[r²SCAN] Ta3B4 (space group Immm, no. 71): (1/ρ)(dρ/dT) at 300 K = 0.44 % per K, ρ(77 K) = 1.0 μΩ·cm, 8 nm wire resistivity at 300 K along the best of three axes = 18 μΩ·cm, current-weighted MFP at 300 K = 12 nm, Drude scattering time τ at 300 K = 13 fs, κe (Wiedemann–Franz, 300 K) = 76 W/mK
[r²SCAN] stumpflite (PtSb): (1/ρ)(dρ/dT) at 300 K = 0.34 % per K, ρ(77 K) = 4.0 μΩ·cm, 8 nm wire resistivity at 300 K along the best of three axes = 32 μΩ·cm, current-weighted MFP at 300 K = 6.6 nm, Drude scattering time τ at 300 K = 6.3 fs, κe (Wiedemann–Franz, 300 K) = 40 W/mK
[r²SCAN] In2Pd4La (space group I4/mmm, no. 139): (1/ρ)(dρ/dT) at 300 K = 0.34 % per K, ρ(77 K) = 3.2 μΩ·cm, 8 nm wire resistivity at 300 K along the best of three axes = 26 μΩ·cm, current-weighted MFP at 300 K = 9.1 nm, Drude scattering time τ at 300 K = 11 fs, κe (Wiedemann–Franz, 300 K) = 47 W/mK
[PBEsol + SOC] CdI2-type rhodium ditelluride: (1/ρ)(dρ/dT) at 300 K = 0.35 % per K, ρ(77 K) = 5.3 μΩ·cm, 8 nm wire resistivity at 300 K along the best of three axes = 37 μΩ·cm, current-weighted MFP at 300 K = 5.3 nm, Drude scattering time τ at 300 K = 6.8 fs, κe (Wiedemann–Franz, 300 K) = 27 W/mK
[r²SCAN] In5IrLa (space group P4/mmm, no. 123): (1/ρ)(dρ/dT) at 300 K = 0.35 % per K, ρ(77 K) = 3.0 μΩ·cm, 8 nm wire resistivity at 300 K along the best of three axes = 28 μΩ·cm, current-weighted MFP at 300 K = 12 nm, Drude scattering time τ at 300 K = 15 fs, κe (Wiedemann–Franz, 300 K) = 49 W/mK
[r²SCAN] Ni2TiMg3 (space group Fd-3m, no. 227): (1/ρ)(dρ/dT) at 300 K = 0.38 % per K, ρ(77 K) = 3.2 μΩ·cm, 8 nm wire resistivity at 300 K along the best of three axes = 51 μΩ·cm, current-weighted MFP at 300 K = 8.0 nm, Drude scattering time τ at 300 K = 23 fs, κe (Wiedemann–Franz, 300 K) = 25 W/mK
[r²SCAN] Al9Sr5 (space group R-3m, no. 166): (1/ρ)(dρ/dT) at 300 K = 0.38 % per K, ρ(77 K) = 5.3 μΩ·cm, 8 nm wire resistivity at 300 K along the best of three axes = 47 μΩ·cm, current-weighted MFP at 300 K = 6.4 nm, Drude scattering time τ at 300 K = 12 fs, κe (Wiedemann–Franz, 300 K) = 18 W/mK
[PBEsol] Sc5Rh4Si10 (space group P4/mbm): (1/ρ)(dρ/dT) at 300 K = 0.36 % per K, ρ(77 K) = 16 μΩ·cm, 8 nm wire resistivity at 300 K along the best of three axes = 53 μΩ·cm, current-weighted MFP at 300 K = 2.6 nm, Drude scattering time τ at 300 K = 5.8 fs, κe (Wiedemann–Franz, 300 K) = 7.7 W/mK
[r²SCAN] Al9Co3Si (space group P63/mmc, no. 194): (1/ρ)(dρ/dT) at 300 K = 0.41 % per K, ρ(77 K) = 1.3 μΩ·cm, 8 nm wire resistivity at 300 K along the best of three axes = 38 μΩ·cm, current-weighted MFP at 300 K = 15 nm, Drude scattering time τ at 300 K = 24 fs, κe (Wiedemann–Franz, 300 K) = 46 W/mK
[r²SCAN] SmB2C2 (space group P4/mbm, no. 127): (1/ρ)(dρ/dT) at 300 K = 0.48 % per K, ρ(77 K) = 1.4 μΩ·cm, 8 nm wire resistivity at 300 K along the best of three axes = 35 μΩ·cm, current-weighted MFP at 300 K = 10 nm, Drude scattering time τ at 300 K = 11 fs, κe (Wiedemann–Franz, 300 K) = 46 W/mK
[r²SCAN] AgPtPd2 (space group Cmmm, no. 65): (1/ρ)(dρ/dT) at 300 K = 0.35 % per K, ρ(77 K) = 1.6 μΩ·cm, 8 nm wire resistivity at 300 K along the best of three axes = 11 μΩ·cm, current-weighted MFP at 300 K = 9.3 nm, Drude scattering time τ at 300 K = 14 fs, κe (Wiedemann–Franz, 300 K) = 85 W/mK
[r²SCAN] Rh3YC (space group Pm-3m, no. 221): (1/ρ)(dρ/dT) at 300 K = 0.38 % per K, ρ(77 K) = 4.1 μΩ·cm, 8 nm wire resistivity at 300 K along the best of three axes = 180 μΩ·cm, current-weighted MFP at 300 K = 46 nm, Drude scattering time τ at 300 K = 50 fs, κe (Wiedemann–Franz, 300 K) = 29 W/mK
[r²SCAN] tr3-calcium disilicide: (1/ρ)(dρ/dT) at 300 K = 0.41 % per K, ρ(77 K) = 3.5 μΩ·cm, 8 nm wire resistivity at 300 K along the best of three axes = 61 μΩ·cm, current-weighted MFP at 300 K = 14 nm, Drude scattering time τ at 300 K = 27 fs, κe (Wiedemann–Franz, 300 K) = 17 W/mK
[r²SCAN] PrPt3B (space group P4mm): (1/ρ)(dρ/dT) at 300 K = 0.38 % per K, ρ(77 K) = 1.4 μΩ·cm, 8 nm wire resistivity at 300 K along the best of three axes = 37 μΩ·cm, current-weighted MFP at 300 K = 38 nm, Drude scattering time τ at 300 K = 42 fs, κe (Wiedemann–Franz, 300 K) = 89 W/mK
[r²SCAN] Ir7Ca4Sb6 (space group Im-3m, no. 229): (1/ρ)(dρ/dT) at 300 K = 0.35 % per K, ρ(77 K) = 18 μΩ·cm, 8 nm wire resistivity at 300 K along the best of three axes = 140 μΩ·cm, current-weighted MFP at 300 K = 4.6 nm, Drude scattering time τ at 300 K = 13 fs, κe (Wiedemann–Franz, 300 K) = 7.6 W/mK
[r²SCAN] In3Se2 (space group R-3m, no. 166): (1/ρ)(dρ/dT) at 300 K = 0.34 % per K, ρ(77 K) = 9.0 μΩ·cm, 8 nm wire resistivity at 300 K along the best of three axes = 71 μΩ·cm, current-weighted MFP at 300 K = 7.3 nm, Drude scattering time τ at 300 K = 8.8 fs, κe (Wiedemann–Franz, 300 K) = 17 W/mK
[PBEsol + SOC] Pt2Sr (space group Fd-3m, no. 227): (1/ρ)(dρ/dT) at 300 K = 0.35 % per K, ρ(77 K) = 6.3 μΩ·cm, 8 nm wire resistivity at 300 K along the best of three axes = 52 μΩ·cm, current-weighted MFP at 300 K = 5.6 nm, Drude scattering time τ at 300 K = 9.7 fs, κe (Wiedemann–Franz, 300 K) = 24 W/mK
[r²SCAN] In2PdLi (space group Fm-3m, no. 225): (1/ρ)(dρ/dT) at 300 K = 0.35 % per K, ρ(77 K) = 2.0 μΩ·cm, 8 nm wire resistivity at 300 K along the best of three axes = 21 μΩ·cm, current-weighted MFP at 300 K = 14 nm, Drude scattering time τ at 300 K = 10 fs, κe (Wiedemann–Franz, 300 K) = 76 W/mK
[r²SCAN] L21 AlNi2Sc: (1/ρ)(dρ/dT) at 300 K = 0.36 % per K, ρ(77 K) = 2.3 μΩ·cm, 8 nm wire resistivity at 300 K along the best of three axes = 18 μΩ·cm, current-weighted MFP at 300 K = 7.3 nm, Drude scattering time τ at 300 K = 12 fs, κe (Wiedemann–Franz, 300 K) = 55 W/mK